- NiRu3Al4 in Pmmm, (001) surface, ending in Ru over Al: DFT-r2SCAN work function 4.8 eV
- tetragonal CaNiSb2(100) in P4/nmm, 6.5-Å-thick slab: DFT (LDA) work function 4.0 eV